Computed values

Calculations on Np2Ni2In (P4/mbm) with DFT (PBEsol) (remark: not the ground state) yield a unit cell volume (Z = 2) of 183.8 Å³.